With DFT (PBEsol), we obtain for CsK2Cu3As2 [R-3m] (remark: doubtful) an average electronic part of the relative permittivity of 8.331 and a directionally averaged long-wavelength refractive index of 2.886. With r2SCAN meta-GGA, we obtain for hexagonal SrPtZn [P6$_3$/mmc] an electrical resistivity at 300 K of 9.9 μΩ-cm. With r2SCAN meta-GGA, we obtain for hexagonal Ta$_2$Mn$_3$Si [P6$_3$/mmc] a heat of formation of -0.34 eV atom⁻¹. With SG4, we obtain for the point defect Zn$_{\mathrm{Pt}}$ in monoclinic PtPd$_3$P [C2/m] (1 in every 6 substituted) (remark: doubtful: it includes the strain energy of another functional's geometry) a substitutional energy of -0.17 eV.